Q: What does HSE06 give for FeAl3 [P42/mnm] (on the lattice of FeIn3)?
A: The computed bandgap energy is 0.84 eV.

Q: What does HSE06+D3 give for RuH [Fm-3m]?
A: The net magnetic moment μ is 0.00 μB/atom.

Q: What does r2SCAN+rVV10 with HSE06 band edges give for a substitutional Eu impurity at the Pt site in 1T-platinum disulfide [P-3m1] (at the chemical potential limit most favorable to the defect)?
A: The E_form at the VBM (q = 0) is 2.13 eV, the E_form at the VBM (q = -1) is 2.67 eV and the E_form at the VBM (q = -2) is 3.90 eV.

Q: What does HSE06 give for the (100) surface of HgZnTe2 [P-4m2] (ending in HgTe over ZnTe, from the bulk band edges)?
A: The surface ionization potential (IP) is 5.40 eV.